Computed values

Calculations on Co13Zn3 (space group Amm2) with r2SCAN yield a magnetic moment per formula unit of 24.41 μB. Calculations on orthorhombic Mn3B4 (manganese boride) (space group #71) with r2SCAN-L yield a magnetic moment per formula unit of 6.15 μB.